First-principles data

crystal, space group, functional, volume by a learned potential [Å³ per atom], formation energy by a learned potential [eV per atom], energy above rivals by a learned potential [meV per atom]
Li2Pt2BC, P63/mmc, "the learned potential PET-MAD, at its own relaxed structure and not DFT's", 10.98, -0.431, 102